First-principles data

## BaYAgSe3 (Cmcm)
DFT-PBEsol results
frequency of the lowest Γ-point optical mode (negative values denote imaginary frequencies): 44.99 cm⁻¹

## monoclinic InScN2 (Cm)
HISS results
frequency of the lowest Γ-point optical mode (negative values denote imaginary frequencies): 110.1 cm⁻¹

## trigonal SnCdSeO6 (P312)
DFT (LDA) results
frequency of the lowest Γ-point optical mode (negative values denote imaginary frequencies): 109.8 cm⁻¹

## orthorhombic SnAlCuSc (Pmmm)
SevenNet-l3i5 (machine-learned potential) results
frequency of the lowest Γ-point optical mode (negative values denote imaginary frequencies): -64.30 cm⁻¹

## tetragonal ZrScP2 (I41/amd)
PET-OMAD-S (machine-learned potential) results
frequency of the lowest Γ-point optical mode (negative values denote imaginary frequencies): 119.7 cm⁻¹

## tetragonal InCa2O3F (P4/nmm)
DFT-PBEsol results
frequency of the lowest Γ-point optical mode (negative values denote imaginary frequencies): -157.6 cm⁻¹
mean electronic dielectric constant ε∞: 3.589
direction-averaged n(0): 1.895
optical anisotropy Δn (ne − no): -0.043

## orthorhombic CuCsSe (Cmcm), uniaxial [100] strain of +2.4%, laterally clamped
PBE0+SOC results
frequency of the lowest Γ-point optical mode (negative values denote imaginary frequencies): 22.44 cm⁻¹

## MnPd2 (Immm)
MACE-MPA-0 (machine-learned potential) results
remark: not the ground state
frequency of the lowest Γ-point optical mode (negative values denote imaginary frequencies): 109.2 cm⁻¹

## tetragonal Sn3Si5 (I-42m)
SevenNet-0 (machine-learned potential) results
frequency of the lowest Γ-point optical mode (negative values denote imaginary frequencies): 85.84 cm⁻¹

## rhombohedral TaLaCa2O6 (R-3)
r²SCAN+D3(BJ)-ATM results
frequency of the lowest Γ-point optical mode (negative values denote imaginary frequencies): 116.9 cm⁻¹
mean electronic dielectric constant ε∞: 4.065
direction-averaged n(0): 2.016
optical anisotropy Δn (ne − no): -0.010

## tetragonal AuNbTa2 (P4/mmm)
DFT-PBEsol results
frequency of the lowest Γ-point optical mode (negative values denote imaginary frequencies): 105.3 cm⁻¹

## kesterite SnZnAg2Te4, ε_biax = +1.5% in the (001) plane
DFT (LDA) results
frequency of the lowest Γ-point optical mode (negative values denote imaginary frequencies): 32.19 cm⁻¹

## trigonal InGa3PBi3 (P3m1)
DFT-r2SCAN results
frequency of the lowest Γ-point optical mode (negative values denote imaginary frequencies): 22.77 cm⁻¹

## hexagonal Ru3ScB2 (P6/mmm)
PET-OMat-S (machine-learned potential) results
frequency of the lowest Γ-point optical mode (negative values denote imaginary frequencies): -53.81 cm⁻¹

## orthorhombic Ge5Si2C (Cmm2), at 16 gigapascals
PET-OMat-S (machine-learned potential) results
frequency of the lowest Γ-point optical mode (negative values denote imaginary frequencies): 70.11 cm⁻¹

## tetragonal InAg5Sr (I-4m2)
SevenNet-l3i5 (machine-learned potential) results
frequency of the lowest Γ-point optical mode (negative values denote imaginary frequencies): 51.18 cm⁻¹

## cubic GaIrGe (F-43m)
DFT-r2SCAN results
frequency of the lowest Γ-point optical mode (negative values denote imaginary frequencies): 159.6 cm⁻¹

## monoclinic AgCuSc2Se4 (Cm), at 3 gigapascals
DFT-r2SCAN results
frequency of the lowest Γ-point optical mode (negative values denote imaginary frequencies): 57.63 cm⁻¹

## Cs2Rb2CdP2 (R-3m)
DFT-r2SCAN results
frequency of the lowest Γ-point optical mode (negative values denote imaginary frequencies): 31.54 cm⁻¹
direction-averaged lattice contribution to the thermal conductivity at 300 K: 0.784 W m-1 K-1
in-plane (⊥ c) lattice thermal conductivity at 300 K: 0.845 W m-1 K-1
κL,c(300 K): 0.663 W m-1 K-1
lattice thermal conductivity (κxx + κyy + κzz)/3 at 300 K with one isotope per element: 0.786 W m-1 K-1

## monoclinic GaSBr (C2/m), at the lattice parameters of AlSBr
rVV10 results
frequency of the lowest Γ-point optical mode (negative values denote imaginary frequencies): 40.93 cm⁻¹

## cubic In3Ca (Pm-3m)
DFT-PBEsol results
frequency of the lowest Γ-point optical mode (negative values denote imaginary frequencies): 77.06 cm⁻¹
EPC constant λ: 0.478
electron mean free path at 300 K: 9.865 nm

## Ru2Al3 (I4/mmm)
DFT-PBEsol results
frequency of the lowest Γ-point optical mode (negative values denote imaginary frequencies): 144.9 cm⁻¹

## orthorhombic AuTa (Cmme), at 20 gigapascals
DFT-r2SCAN results
frequency of the lowest Γ-point optical mode (negative values denote imaginary frequencies): 56.60 cm⁻¹

## Zr4Ta4CuAu3 (I4mm)
DFT-PBEsol results
frequency of the lowest Γ-point optical mode (negative values denote imaginary frequencies): 56.79 cm⁻¹

## Y3PtZn2 (P-3m1)
PET-OMat-S (machine-learned potential) results
frequency of the lowest Γ-point optical mode (negative values denote imaginary frequencies): 45.10 cm⁻¹

## tetragonal CuRhTi6 (I4/mmm)
PET-MAD-S 1.6 (machine-learned potential) results
frequency of the lowest Γ-point optical mode (negative values denote imaginary frequencies): 90.34 cm⁻¹

## trigonal Zn4SSe3 (P3m1), at 6 gigapascals
DFT-PBEsol results
frequency of the lowest Γ-point optical mode (negative values denote imaginary frequencies): 38.64 cm⁻¹

## α-platinum(IV) oxide (P-3m1)
r²SCAN+D3(BJ) results
frequency of the lowest Γ-point optical mode (negative values denote imaginary frequencies): 523.2 cm⁻¹

## hexagonal ScCaKF6 (P-6)
PET-MAD-S 1.6 (machine-learned potential) results
frequency of the lowest Γ-point optical mode (negative values denote imaginary frequencies): 84.94 cm⁻¹

## monoclinic TiZrO4Br4 (C2)
rVV10 results
frequency of the lowest Γ-point optical mode (negative values denote imaginary frequencies): 65.59 cm⁻¹

## rhombohedral WNiF6 (R-3)
DFT-PBEsol results
frequency of the lowest Γ-point optical mode (negative values denote imaginary frequencies): 112.8 cm⁻¹

## cubic InRh2Ti (Fm-3m)
CHGNet 0.3.0 (machine-learned potential) results
frequency of the lowest Γ-point optical mode (negative values denote imaginary frequencies): 79.15 cm⁻¹